First-principles data

Calculations on Ag5Al3 in Fmm2 with r2SCAN meta-GGA yield an energy above hull of 34 meV/atom, a cohesive energy of 3.16 eV/atom, a states at Fermi level of 0.32 per eV per atom, an unenhanced Sommerfeld coefficient of 6.08 mJ/(mol K²) and a density of 7.78 g/cm³.
Calculations on HgAsP in C2, no. 5 with r²SCAN+rVV10 yield an energy above hull of 101 meV/atom, a cohesive energy of 2.35 eV/atom, a states at Fermi level of 0.21 per eV per atom, an unenhanced Sommerfeld coefficient of 1.53 mJ/(mol K²), a density of 7.53 g/cm³ and a formation energy with spin-orbit coupling of 0.102 eV/atom.